DFT results

| formula | space group | functional | result |
|---|---|---|---|
| barium metatantalate | Pmma | DFT-r2SCAN | energy separation ΔE to the next valence band 0.00 eV |
| Y2AuGa | P4/mmm | DFT-r2SCAN | nearest-neighbour Y–Au distance 3.10 angstrom; nearest-neighbour Y–Ga distance 3.11 angstrom |